* Fe4Pt4Ni in I4/mmm, #139: EAM (force field) volume of the conventional unit cell 224.8 Å³, number of formula units Z 2
* LaAsSe in Pnma, #62: PBE volume of the conventional unit cell 310.6 Å³, number of atoms in the cell 12